We ran r2SCAN on Y2CoP (space group P21/m, no. 11) and found that its net magnetization is 0.00 Bohr magnetons per atom.